{"formula": "CuTaS3", "sg": "Pnma", "xc": "PBEsol", "cell volume V [Å³]": 381.5, "number of atoms in the cell": 20, "volume per atom [Å³]": 19.08}
{"formula": "Ca2Zn2Sn", "sg": "Immm", "xc": "r2SCAN", "conventional cell volume [Å³]": 240.4, "number of atoms in the cell": 10, "volume per atom [Å³]": 24.04}
{"formula": "P", "sg": "P-3m1", "xc": "rev-vdW-DF2", "unit cell volume [Å³]": 38.44, "number of atoms in the cell": 2, "volume per atom [Å³]": 19.22}
{"formula": "Ga2GeSe5", "sg": "Cmcm", "xc": "PBEsol", "cell volume V [Å³]": 844.9, "number of formula units Z": 4}
{"formula": "WC-type NbN", "xc": "PBEsol", "unit cell volume [Å³]": 21.28, "number of atoms in the cell": 2}
{"formula": "GaAlB2P4", "sg": "Pm", "xc": "LDA", "unit cell volume (8 atoms) [Å³]": 123.3, "volume per atom [Å³]": 15.42}
{"formula": "BiSbTeSe2", "sg": "R3m", "xc": "LDA", "unit cell volume (hexagonal axes, 15 atoms) [Å³]": 420.8, "volume per atom [Å³]": 28.05}
{"formula": "AgSbTe3", "sg": "C2/m", "xc": "r2SCAN+rVV10", "volume of the unit cell [Å³]": 587.6, "number of atoms in the cell": 20}
{"formula": "BiAsO4", "sg": "I41/a", "xc": "PBEsol", "unit cell volume (24 atoms) [Å³]": 303.8}
{"formula": "LaY2TiO", "sg": "P4/mmm", "xc": "LDA", "unit cell volume (Z = 1) [Å³]": 106.6, "volume per atom [Å³]": 21.32}
{"formula": "Ru2CuAl6", "sg": "C2/m", "xc": "PET-MAD-S 1.6 (machine-learned potential)", "unit cell volume [Å³]": 248.0, "number of atoms in the cell": 18, "volume per atom [Å³]": 13.78}
{"formula": "KAl2Ga", "sg": "F-43m", "xc": "PBEsol", "unit cell volume [Å³]": 340.7, "number of atoms in the cell": 16}
{"formula": "ScZrIn", "sg": "I4mm", "xc": "OFR2", "cell volume V [Å³]": 134.7, "number of atoms in the cell": 6}
{"formula": "LaNi2Ga", "sg": "P63/mmc", "xc": "HSE06", "unit-cell volume (Z = 2) [Å³]": 145.3, "volume per atom [Å³]": 18.16}
{"formula": "Pd2MnIn", "sg": "Fm-3m", "xc": "r2SCAN", "unit-cell volume (Z = 4) [Å³]": 259.2, "volume per atom [Å³]": 16.20}
{"formula": "HoMn9In2", "sg": "P63/mmc", "xc": "PBE", "unit cell volume (24 atoms) [Å³]": 354.2, "volume per atom [Å³]": 14.76}
{"formula": "SnGe5Si2", "sg": "Pmm2", "xc": "r2SCAN", "volume of the unit cell [Å³]": 187.5, "number of formula units Z": 1}
{"formula": "Ca3MgC4N8", "sg": "R-3m", "xc": "PBEsol", "conventional cell volume (hexagonal axes, 48 atoms) [Å³]": 641.0, "volume per atom [Å³]": 13.35}
{"formula": "ordered Ge0.5Si0.5O2", "sg": "Fmmm", "xc": "SevenNet-0 (machine-learned potential)", "unit-cell volume [Å³]": 944.6, "number of atoms in the cell": 48}
{"formula": "LaPb2", "sg": "Cmmm", "xc": "r2SCAN", "unit cell volume (Z = 4) [Å³]": 375.6}
{"formula": "CrCoNi3", "sg": "P21/m", "xc": "r2SCAN", "unit cell volume (10 atoms) [Å³]": 110.1}
{"formula": "Ba4AgHgSnSb", "sg": "P4/mmm", "xc": "r2SCAN+rVV10", "unit cell volume [Å³]": 287.4, "number of formula units Z": 1, "volume per atom [Å³]": 35.93}
{"formula": "Hg3ZrSe2Cl6", "sg": "P21/c", "xc": "HSE06+D3", "cell volume [Å³]": 636.2, "number of atoms in the cell": 24}
{"formula": "Cu5Ge", "sg": "C2/m", "xc": "r2SCAN", "cell volume V [Å³]": 144.6, "number of atoms in the cell": 12}
{"formula": "GdSnN", "sg": "P4/nmm", "xc": "r2SCAN", "unit cell volume [Å³]": 134.8, "number of atoms in the cell": 6}
{"formula": "CdCo3O4", "sg": "Pm-3m", "xc": "PBEsol", "remark": "not the ground state", "unit-cell volume (8 atoms) [Å³]": 82.39}
{"formula": "Ru2PtNi", "sg": "P-6m2", "xc": "vdW-DF2", "conventional cell volume [Å³]": 59.67, "number of formula units Z": 1, "volume per atom [Å³]": 14.92}
{"formula": "Cr4Ru8BeSn3", "sg": "Pm-3m", "xc": "PBEsol", "remark": "not the ground state", "cell volume [Å³]": 221.2, "number of formula units Z": 1, "volume per atom [Å³]": 13.83}
{"formula": "SnSb2Te4", "sg": "R-3m", "xc": "rev-vdW-DF2", "unit cell volume (hexagonal axes, 21 atoms) [Å³]": 685.4}
{"formula": "CaNi4B", "sg": "P6/mmm", "xc": "r2SCAN", "cell volume V [Å³]": 146.4, "number of formula units Z": 2, "volume per atom [Å³]": 12.20}
{"formula": "Nb3VCrN5", "sg": "R3m", "xc": "HISS", "unit cell volume (hexagonal axes, 30 atoms) [Å³]": 302.4}
{"formula": "InAl2NAs2", "sg": "P3m1", "xc": "r2SCAN", "volume of the unit cell [Å³]": 120.8, "number of formula units Z": 1}